DFT results

- Ta5V4Mo [Cm]: r2SCAN unit-cell volume 317.9 Å³, number of formula units Z 2
- Al3Be12Mg12Si22P47 [P1]: LAK conventional cell volume 1838 Å³, number of atoms in the cell 96
- InPdPt2Mg4 [C2/m]: PBEsol cell volume 266.2 Å³, number of formula units Z 2
- SnGeHfZrO6 [R3m]: PBE unit cell volume (hexagonal axes) 443.3 Å³, number of atoms in the cell 30, volume per atom 14.78 Å³
- Ir3CoTi2 [R-3m]: HSE06 (remark: doubtful: the cells may be in different spin or electronic states, so their differences needn't come from the stated change) unit cell volume (hexagonal axes, Z = 3) 261.5 Å³
- HgCdSe2 [I-42d]: Stillinger-Weber (force field) cell volume 446.6 Å³, number of formula units Z 4
- P [R-3m]: HSE06+D3(BJ) unit cell volume (hexagonal axes, 12 atoms) 198.6 Å³
- 15R-ZnS [R3m]: Stillinger-Weber (force field) conventional cell volume (hexagonal axes, 30 atoms) 592.5 Å³
- Mn2FeGe [Ama2]: PBE cell volume V (Z = 4) 190.9 Å³, volume per atom 11.93 Å³
- Rb4Pu3HfS8 [R-3m]: r2SCAN+rVV10 volume of the conventional unit cell (hexagonal axes, Z = 3) 1304 Å³
- ZnCdMgTe3 [P3m1]: SevenNet-0+D3(BJ) (machine-learned potential) unit cell volume 191.1 Å³, number of atoms in the cell 6
- BeTa3B5 [P-62m]: r2SCAN unit cell volume (9 atoms) 83.97 Å³
- tetragonal BiOBr: MACE-MPA-0+D3(BJ) (machine-learned potential) volume of the unit cell (Z = 2) 123.8 Å³
- AgTe [Pnma]: r2SCAN+rVV10 conventional cell volume (32 atoms) 828.2 Å³
- Ge2SbGaS5 [P3m1]: rev-vdW-DF2 cell volume V (9 atoms) 186.6 Å³
- rhombohedral Bi [R-3m]: PBE+D3 unit cell volume (hexagonal axes, 6 atoms) 207.4 Å³